r2SCAN + spin-orbit coupling run on NaCl-type praseodymium monophosphide (remark: The undoped crystal's own electrons and holes change the coefficient by 10 μV/K or more up to 10²⁰ per cm³ at 300 K, up to 10²¹ at 600 K and up to 10²¹ at 900 K, and the second set's often at heavier doping and lower temperature too. Those values, of which some even have their sign reversed, hang on the overlap, and on giving electrons and holes the same relaxation time. r2SCAN can close a real gap. In the DFT code and without spin-orbit coupling, HSE06 gives these bands no gap) finished: undoped carriers of each sign (300 K) = 2e+20 per cm³, undoped carriers of each sign (600 K) = 2.2e+20 per cm³, undoped carriers of each sign (900 K) = 2.6e+20 per cm³